Calculated properties

- triclinic Cs₂LuGaO₄ in P1, #1: r2SCANh theoretical smallest valence-to-conduction band separation at the same k-point 4.06 eV, theoretical density 5.47 g/cm^3
- Ni6SiSe2 in I4mm: r2SCAN mean atoms-in-molecules (AIM) charge on Ni 0.07 e, mean atoms-in-molecules (AIM) charge on Si 0.47 e, mean atoms-in-molecules (AIM) charge on Se -0.44 e
- hexagonal ErNiIn in P6̄2m, #189: r2SCAN (remark: metallic, and in good metals electrons carry most of the heat) electronic contribution to the thermal conductivity at room temperature (Wiedemann–Franz law) 17 W/mK, Pugh's ductility index (B/G) 2.97, longitudinal acoustic velocity 3.82 km/s, sound velocity vT (shear mode) 1.84 km/s, average sound velocity 2.07 km/s, Debye temperature TD 229 K, κL,min 0.58 W/mK
- trigonal Lu₃Cu₂FeO₇ in P3m1, #156: r2SCAN+U theoretical density 7.69 g/cm^3, energy above the convex hull of competing phases 36 meV atom⁻¹
- Si-I, defect pair of substitutional zinc and fluorine at an interstitial site: HSE06 complex binding energy (Fermi energy at the valence band edge, positive if bound) 1.07 eV, complex binding energy (Fermi energy at mid-gap, positive if bound) 1.45 eV, complex binding energy (Fermi energy at the conduction band edge, positive if bound) 0.83 eV, complex binding energy (neutral pair from neutral constituents, positive if bound) 2.14 eV
- tetragonal Cd₂SeS in P4̄m2, #115, cadmium-site iron: HSE06 E(+/0) - E_VBM 0.49 eV, E_CBM - E(+/0) 1.27 eV
- CuAuSe3 in Pnma: r2SCAN plasma energy 1.13 eV, rms Fermi velocity ⟨v_F²⟩^(1/2) 1.82 ×10⁵ m/s, ρ0 × λ 79.2 ×10⁻¹⁶ Ω m², lowest Drude plasma frequency 0.60 eV, maximum plasma frequency 1.37 eV, figure of merit ρλ along the optimal transport axis 54.7 ×10⁻¹⁶ Ω m²
- orthorhombic KCa₄(BO₃)₃ in Ama2, #40: r2SCAN (remark: signs depend on the cell's orientation) linear electrooptic coefficient r42 (ionic term) 0.82 pm/V, linear electrooptic coefficient r51 (ionic term) -0.94 pm/V, linear electrooptic coefficient r13 (ionic term) -0.47 pm/V, linear electrooptic coefficient r23 (ionic term) 0.29 pm/V, linear electrooptic coefficient r33 (ionic term) -0.19 pm/V
- monoclinic HgC₄N₃H₅Cl₂ in P2₁/m, #11, electron transport: HSE06 with spin–orbit coupling Seebeck coefficient α for a doping density of 1e+18/cm³ at 900 K -652 μV K⁻¹, Seebeck coefficient α for a doping density of 1e+19/cm³ at 900 K -454 μV K⁻¹, Seebeck coefficient α for a doping density of 1e+20/cm³ at 900 K -261 μV K⁻¹, Seebeck coefficient α for a doping density of 1e+21/cm³ at 900 K -98 μV K⁻¹
- monoclinic Ba₂InSn₂ in C2/m, #12: r2SCAN shear modulus G 19.3 GPa, E-modulus 48.1 GPa, Poisson ratio 0.25, theoretical density 5.78 g/cm^3, inverse volume compressibility 31.2 GPa, universal anisotropy index (5G_V/GR + KV/KR − 6) 0.35
- HfGeO4 in I41/a: r2SCAN 5d-projected electron count per Hf site in the occupied bands 1.6, hafnium 5d band centre (filled states only, valence band top at zero) -3.45 eV, 4s-projected electron count per Ge site in the occupied bands 0.5, germanium 4s band centre (filled states only, valence band top at zero) -7.21 eV, 4p-projected electron count per Ge site in the occupied bands 0.9, germanium 4p band centre (filled states only, valence band top at zero) -4.36 eV
- orthorhombic Cs₂HgSn₃Se₈ in P2₁2₁2₁, #19: r2SCAN+rVV10 5p-projected electron count per Cs site in the occupied bands 6.0, cesium 5p band centre (filled states only, valence band top at zero) -7.85 eV, 5d-projected electron count per Hg site in the occupied bands 10, mercury 5d band centre (filled states only, valence band top at zero) -5.99 eV, 5s-projected electron count per Sn site in the occupied bands 1.3, tin 5s band centre (filled states only, valence band top at zero) -7.71 eV
- cubic Cs₃SeO₄F in P4̄3m, #215: SevenNet-0 (machine-learned potential) volume per atom 26 Å³ per atom
- monoclinic C₄H₁₆Ga₂MnN₄S₄ in C2/c, #15: r2SCAN+rVV10 convex hull distance ΔE_hull 69 meV atom⁻¹, cohesion energy 3.92 eV/atom, theoretical density 2.26 g/cm^3
- orthorhombic WIr₂Al₈ in Immm, #71: r2SCAN 5d-projected electron count per W site in the occupied bands 5.5, EF-referenced center of mass of the occupied W 5d partial DOS -2.75 eV, 5d-projected electron count per Ir site in the occupied bands 8.2, EF-referenced center of mass of the occupied Ir 5d partial DOS -3.89 eV, 3p-projected electron count per Al site in the occupied bands 2.1, EF-referenced center of mass of the occupied Al 3p partial DOS -4.73 eV
- cubic Nd₂Pt₂O₇ in Fd3̄m, #227: HSE06 (remark: 4f levels left out) theoretical VBM–CBM gap 2.7 eV
- tetragonal Ca₂Pt₅Cu₂In in P4/mbm, #127: r2SCAN width of the energy range where the principal components of Re ε differ in sign 0.00 eV, interband ε2 averaged over 800–2500 nm 42
- tetragonal Ca₂NiGa₇ in P4̄m2, #115: r2SCAN theoretical VBM–CBM gap 0.0 eV
- monoclinic Cs₄AuSb in C2/c, #15: r2SCAN volume per atom 50 Å³ per atom
- film of TaC on BAs(001): r2SCAN with HSE06 band edges (remark: this method failed a lab check: a barrier's change between two contacts on one III–V crystal; this method failed a lab check: a barrier's change between two nitrides or other such compounds on Si or Ge) n-type Schottky barrier 1.20 eV, p-type Schottky barrier 0.56 eV
- Ga2Al2Sb3P in Pm: PBEsol theoretical density 4.612 g/cm^3, mean nearest-neighbour distance 2.511 Å, unit-cell parameter a 7.309 Å, length of lattice vector b 4.222 Å, cell parameter along the c axis 13.98 Å, β angle of the conventional unit cell 100.1 deg
- Y4RhS3 in Cmmm: r2SCAN Y-4d N(EF) per eV per Y atom 0.93, Rh-4d N(EF) per eV per Rh atom 0.33, S-3p N(EF) per eV per S atom 0.067
- rock-salt NbN(100) covered by MgF₂(110): r2SCAN+rVV10 (remark: this method missed its lab check) out-of-plane static permittivity of the film's bulk crystal 5.29, bulk ε∞,zz of the film material (z along the film normal) 1.96
- orthorhombic NaP in P2₁2₁2₁, #19: r2SCAN (remark: signs depend on the cell's orientation) r41 Pockels coefficient 2.65 pm/V, r63 Pockels coefficient 1.52 pm/V, r52 Pockels coefficient 1.22 pm/V